| Crystal | Space group | Theory | Remark | Result |
|---|---|---|---|---|
| rhombohedral InCo2Fe2 | R-3m | PBEsol+SOC | - | magnetic moment 7.94 μB per formula unit |
| monoclinic Fe2Zn2K3S6 | C2/m | r2SCAN | - | total magnetic moment 0.00 μB/formula unit |
| cubic InPtCa2 | Fm-3m | PBE | - | net magnetic moment 0.00 μB per formula unit |
| monoclinic Al15GaC4O16 | Pm | r2SCAN | - | magnetic moment 0.00 μB/formula unit |
| Mo3Tc2Si3 | I4/m | r2SCAN | - | net moment 0.00 μB/formula unit |
| monoclinic RuCoNb | C2/m | r2SCAN | - | total magnetic moment 0.00 μB per formula unit |
| Ti3Zn2Al2 | I4/mmm | r2SCAN | the magnetic order is undecided | total spin moment 0.00 μB per formula unit |
| tetragonal Cd2Cs3F7 | P4/mmm | r2SCAN+rVV10 | - | magnetic moment per formula unit 0.00 μB |
| rhombohedral Cu2B2S3 | R-3c | PBE | - | total magnetic moment per formula unit 0.00 μB |
| orthorhombic MgSeO4 | Cmmm | r2SCAN | - | magnetic moment 0.00 μB/formula unit |
| SnNb2C MAX phase | - | r2SCAN | - | net magnetic moment 0.00 μB/formula unit |
| orthorhombic Be11Pt5Ti8 | Pmm2 | r2SCAN | the magnetic order is undecided | net magnetisation 0.00 μB per formula unit |